DFT results

r²SCAN with HSE06 band edges run on anorthite (CaAl₂Si₂O₈) [P1̄], aluminum-on-calcium antisite, 2i site, fractional coordinates 0.19, 0.08, 0.08, growth regime where this defect forms most readily finished: formation energy in the +1 charge state with the Fermi level at the valence band maximum = -1.19 eV, formation energy in the 0 charge state with the Fermi level at the valence band maximum = 3.90 eV, formation energy in the -1 charge state with the Fermi level at the valence band maximum = 9.17 eV
r²SCAN with HSE06 band edges run on α-Al₂O₃ [R3̄c], interstitial arsenic, under the most favorable growth conditions for the defect finished: formation energy in the +5 charge state with the Fermi level at the valence band maximum = -5.89 eV, formation energy in the 0 charge state with the Fermi level at the valence band maximum = 13.61 eV, formation energy in the -1 charge state with the Fermi level at the valence band maximum = 18.21 eV, formation energy in the -2 charge state with the Fermi level at the valence band maximum = 24.71 eV